Computed values

Compound; Space group; Case; Method; Remark; Result
SiGe₄C; P3m1; -; r²SCAN; -; lowest optical phonon at the zone centre (negative if imaginary) 69.88 cm⁻¹
CsKNa2Te2; P4mm; +1.2% biaxial strain in the (110) plane; HSE06; -; lowest optical phonon at the zone centre (negative if imaginary) 47.67 cm⁻¹
Cd2Sn2SSe3; P3m1; -; r²SCAN; -; lowest optical phonon at the zone centre (negative if imaginary) -26.90 cm⁻¹
MgCu₂GeSe₄; I4̄2m; ε_[001] = +3%, uniaxial; PBEsol; -; lowest optical phonon at the zone centre (negative if imaginary) 55.14 cm⁻¹
Ca2CdTe2S; Immm; -; PBEsol; -; "lowest optical phonon at the zone centre (negative if imaginary) -79.59 cm⁻¹; mean electronic relative permittivity 7.887; long-wavelength refractive index (mean over directions) 2.808"
MnGe₄; Im3̄m; -; MACE-MPA-0 (machine-learned potential); -; lowest optical phonon at the zone centre (negative if imaginary) -90.37 cm⁻¹
Ca₆ZrSe₈; Fm3̄m; under biaxial strain of -1.2% in the (111) plane; PBEsol; -; "lowest optical phonon at the zone centre (negative if imaginary) 71.41 cm⁻¹; mean electronic relative permittivity 6.298; long-wavelength refractive index (mean over directions) 2.510"
HfZrCGe; P-6m2; -; HSE06; -; lowest optical phonon at the zone centre (negative if imaginary) 65.22 cm⁻¹
MgTi5; P-6m2; -; EAM (force field); -; lowest optical phonon at the zone centre (negative if imaginary) 53.84 cm⁻¹
In2Ga2PAs3; P3m1; at 4 GPa; PBEsol; -; lowest optical phonon at the zone centre (negative if imaginary) 34.40 cm⁻¹
SrTiF₅; C2/c; pressurized to 4.5 GPa; PET-OMat-S (machine-learned potential); -; lowest optical phonon at the zone centre (negative if imaginary) 59.74 cm⁻¹
SrYScTe₄; P2/m; -; r²SCAN; -; lowest optical phonon at the zone centre (negative if imaginary) 49.45 cm⁻¹
epsilon-Ag₃Sn; Pmmn; -; MACE-MPA-0 (machine-learned potential); -; lowest optical phonon at the zone centre (negative if imaginary) 53.14 cm⁻¹
CsCu₃SSe; P3m1; -; r²SCAN; -; "lowest optical phonon at the zone centre (negative if imaginary) 58.67 cm⁻¹; mean electronic relative permittivity 4.922; long-wavelength refractive index (mean over directions) 2.219"
NbCr₆Ge₆; P6/mmm; -; PET-OMat-S (machine-learned potential); -; lowest optical phonon at the zone centre (negative if imaginary) 83.40 cm⁻¹
MgTe; R3m; -; r2SCAN+D4; -; "lowest optical phonon at the zone centre (negative if imaginary) 31.99 cm⁻¹; mean electronic relative permittivity 4.962; long-wavelength refractive index (mean over directions) 2.228; birefringence (extraordinary less ordinary index) 0.011"
MgLi₂SnTe₄; I4̄; pressurized to 1 GPa; WC; -; lowest optical phonon at the zone centre (negative if imaginary) 34.91 cm⁻¹
WHf₂S₅Te; P3m1; -; r2SCAN+D3(BJ); -; lowest optical phonon at the zone centre (negative if imaginary) 18.63 cm⁻¹
SnGe₄Se₂Te₃; R3m; -; PET-MAD-S 1.6 (machine-learned potential); doubtful: it relaxed to a cell whose proportions differ from the given one's by over 8%; lowest optical phonon at the zone centre (negative if imaginary) 32.68 cm⁻¹
MnGaAl; P4₂/mmc; -; r²SCAN; doubtful; lowest optical phonon at the zone centre (negative if imaginary) 98.66 cm⁻¹
Co₂GeS₄; I4̄2m; -; PET-OMat-S (machine-learned potential); doubtful: it relaxed to a cell whose proportions differ from the given one's by over 8%; lowest optical phonon at the zone centre (negative if imaginary) 105.3 cm⁻¹
HfSn₂S₃Se₃; R3; in the unit cell of TiSn₂S₃Se₃; r2SCAN+D3(BJ); -; lowest optical phonon at the zone centre (negative if imaginary) 58.93 cm⁻¹
BBr3; P63/m; at 1 GPa; vdW-DF-cx; -; lowest optical phonon at the zone centre (negative if imaginary) 44.92 cm⁻¹
NbRu2Al; Fm-3m; +1.5% biaxial strain in the (001) plane, other dimensions held; PET-OMat-S (machine-learned potential); -; lowest optical phonon at the zone centre (negative if imaginary) 181.6 cm⁻¹